Within r2SCAN+rVV10, for the best-conducting or the mean polarisation, Y5Bi4Se (R-3m) is found to have a photon energy for an interband contribution of 1 to the imaginary permittivity (light polarized along the best-conducting direction or polarization-averaged) of 0.33 eV.